Nb5Re4Ir9Pd2 [P4/mmm]
functional: DFT-r2SCAN
cell volume V: 301.2 Å³
number of formula units Z: 1

Pb5SnS5Se [Pm]
functional: PET-MAD-S 1.6 (machine-learned potential)
cell volume V (12 atoms): 326.1 Å³

Mg₂Gd₅As₆ [Pbam, #55]
functional: PBE+U
cell volume V (Z = 2): 637.3 Å³

RbCu₄S₄ [I4/m, #87]
functional: DFT-r2SCAN
cell volume V (18 atoms): 341.8 Å³
volume per atom: 18.99 Å³

La₄In₃GaO₁₂ [P-1, #2]
functional: DFT-PBEsol
cell volume V: 268.7 Å³
number of formula units Z: 1

MgZn₄O₅ [I-4m2, #119]
functional: PET-MAD-S 1.6 (machine-learned potential)
cell volume V (20 atoms): 236.0 Å³

TiSn₂SSe₅ [P3m1, #156]
functional: rev-vdW-DF2
cell volume V (Z = 1): 218.5 Å³
volume per atom: 24.27 Å³

bismuth sulfide [R-3m, #166]
functional: r2SCAN+rVV10
cell volume V (hexagonal axes, Z = 3): 392.5 Å³
volume per atom: 26.16 Å³